Simulation summary

crystal	space group	theory	remark	magnetic moment per formula unit [μB]
HoRhO3	Pnma	r2SCAN	4f moments left out	0.00
cubic Ni₇Pt	Fm3̄m	PBEsol	-	4.83
rhombohedral Li₂CoMn₃O₈	R3m	PBEsol	-	5.97
orthorhombic CuGaTe₂	C222	r2SCAN	-	0.00
hexagonal PaUTi	P6̄m2	PBEsol	-	0.00
orthorhombic WCo₃	Pmmn	r2SCAN	-	0.00
trigonal GeSi₁₁C₁₂	P31m	r²SCANh	-	0.00
orthorhombic LiB₂CN	Pmma	r²SCAN+rVV10	-	0.00
trigonal Ni₂Pt	P3̄m1	r2SCAN	another spin order may be lower	1.88
rhombohedral CrMoF₆	R3̄	r²SCAN+U	-	0.00
perovskite GdScO₃	-	vdW-DF-cx	in its own antiferromagnetic order	0.00
trigonal ReMo₃S₇Se	P3m1	r2SCAN	another spin order may be lower	0.77
V3Mo3Au2	R32	r2SCAN	another spin order may be lower	2.72
orthorhombic MnGaSe₃	Pnma	r2SCAN	-	4.0
monoclinic Co₂Ni₃	C2/m	HSE06	doubtful: the cell isn't fully relaxed	6.48
Sr2NiO2ClI	I4mm	r2SCAN	another spin order may be lower	1.21
cubic Na₃Mg	Pm3̄m	r2SCAN	-	0.00
rhombohedral KTaO₃	R3̄	r2SCAN	-	0.00
tetragonal EuBr₂	P4₂/mnm	r2SCAN	-	7.00
MnAg2	P4/nmm	HSE06	not the ground state	4.46
monoclinic TiV₂NbO₈	Pm	PBE+U	another spin order may be lower	2.9
tetragonal Ce₄WO₁₀	I4/m	r²SCAN+U	-	2.00
orthorhombic IrTl₂PO₈	Cmmm	PBEsol	another spin order may be lower	1.21
Li3Ni2F10	P2	r²SCAN+U	the magnetic order is undecided	1.00
monoclinic CaAs₂	C2/m	r2SCAN	-	0.00
orthorhombic TmNi₆Ge₆	Immm	r2SCAN	4f moments left out	0.00
parkerite-type Rh₃Bi₂S₂	-	r²SCAN+rVV10	-	0.00
tetragonal AgThNSe	P4/nmm	r2SCAN	-	0.00
tetragonal PdPtAuH	I4mm	r²SCAN+rVV10	-	0.00
hexagonal CsTa₃Mo₆Si₁₈N₃₆	P6̄m2	r2SCAN	-	0.00
B2 RuAl	Pm3̄m	revTPSS	-	0.00
double perovskite Sr₂LuTaO₆	-	r2SCAN	-	0.00